Simulation summary

GeSb3Se6 (R3) / r2SCAN / width of the energy window where the principal components of Re ε differ in sign 0.00 eV / chroma 4 / lightness index L* 76 / colour coordinate a* 0.00 / CIE 1976 colour parameter b* -4 / lowest of the three principal plasma energies 1.17 eV
D011 nickel trialuminide / r2SCAN / width of the energy window where the principal components of Re ε differ in sign 0.00 eV / chroma 4 / lightness index L* 81 / colour coordinate a* 3 / CIE 1976 colour parameter b* -3 / lowest of the three principal plasma energies 4.67 eV
Hf3TaN2 (Cmcm) / r2SCAN / width of the energy window where the principal components of Re ε differ in sign 0.00 eV / chroma 6 / lightness index L* 70.7 / colour coordinate a* 4 / CIE 1976 colour parameter b* -5 / lowest of the three principal plasma energies 3.28 eV
Sm6BiO12 (R-3) / r2SCAN+rVV10 / width of the energy window where the principal components of Re ε differ in sign 0.00 eV / chroma 5 / lightness index L* 39 / colour coordinate a* -2 / CIE 1976 colour parameter b* -4 / lowest of the three principal plasma energies 0.48 eV